First-principles data

We ran r2SCAN+rVV10 on Ba2S8Zr3 (space group C2/m) (temperature: 600 K) and found that its lattice heat conductivity is 1.3 W/m-K, its lattice thermal conductivity κ_l in the absence of isotopic disorder is 1.3 W/m-K, its κ_L at 100 nm grain size is 1.1 W/m-K, its lattice thermal diffusivity is 0.90 mm²/s, its constant-volume heat capacity is 1.48 MJ/(m³ K) and its heat-capacity-weighted anharmonic phonon linewidth as a percentage of frequency is 6.1. When Na2O7TeU (space group Ama2) (temperature: 300 K) is calculated with r²SCAN, the κ_L,a is 1.8 W/m-K, the lattice thermal conductivity along [010] is 1.5 W/m-K and the phonon thermal conductivity parallel to c is 1.1 W/m-K. We ran r2SCAN+rVV10 on Mg2P2Se6 (space group C2/m) (temperature: 600 K) and found that its κ_L,a is 3.5 W/m-K, its lattice thermal conductivity along [010] is 3.2 W/m-K and its phonon thermal conductivity parallel to c is 0.99 W/m-K. We ran r2SCAN+U on Mn2O6SnZn (space group R3) (temperature: 600 K) and found that its κ_L,a is 3.1 W/m-K, its lattice thermal conductivity along [010] is 3.1 W/m-K and its phonon thermal conductivity parallel to c is 2.3 W/m-K. When InS3Si (space group P-31m) (temperature: 600 K) is calculated with r2SCAN+rVV10, the lattice heat conductivity is 2.6 W/m-K, the lattice thermal conductivity κ_l in the absence of isotopic disorder is 2.6 W/m-K, the κ_L at 100 nm grain size is 1.7 W/m-K, the lattice thermal diffusivity is 1.4 mm²/s, the constant-volume heat capacity is 1.82 MJ/(m³ K) and the heat-capacity-weighted anharmonic phonon linewidth as a percentage of frequency is 4.0. We ran r²SCAN on BeO4Zn3 (space group I-42m) (temperature: 600 K) and found that its κ_L,a is 10 W/m-K, its lattice thermal conductivity along [010] is 10 W/m-K and its phonon thermal conductivity parallel to c is 8.9 W/m-K. We ran r²SCAN on Al3B4O12Tm (space group R32) (temperature: 600 K) and found that its lattice heat conductivity is 5.0 W/m-K, its lattice thermal conductivity κ_l in the absence of isotopic disorder is 5.0 W/m-K, its κ_L at 100 nm grain size is 4.5 W/m-K, its lattice thermal diffusivity is 1.3 mm²/s, its constant-volume heat capacity is 3.85 MJ/(m³ K) and its heat-capacity-weighted anharmonic phonon linewidth as a percentage of frequency is 2.5. We ran r²SCAN on Cu6MoSe8Ti (space group P-42m) (temperature: 600 K) and found that its lattice heat conductivity is 2.4 W/m-K, its lattice thermal conductivity κ_l in the absence of isotopic disorder is 2.4 W/m-K, its κ_L at 100 nm grain size is 1.6 W/m-K, its lattice thermal diffusivity is 1.3 mm²/s, its constant-volume heat capacity is 1.86 MJ/(m³ K) and its heat-capacity-weighted anharmonic phonon linewidth as a percentage of frequency is 4.0.